Calculated properties

| Compound | Symmetry | Theory | ωp (r2SCAN + SOC correction, if any) [eV] |
|---|---|---|---|
| hexagonal BiInPt2 | P-6m2 | the bands' velocities (r2SCAN, with PBEsol's spin-orbit correction) | 5.78 |